DFT results

AM05 gives CaRuCuSi$_2$ (space group C2, no. 5) (remark: doubtful: it includes the strain energy of another functional's geometry) a relative energy E$_{rel}$ (reference: I$\bar{4}$m2 ordering) of -29.73 meV per atom.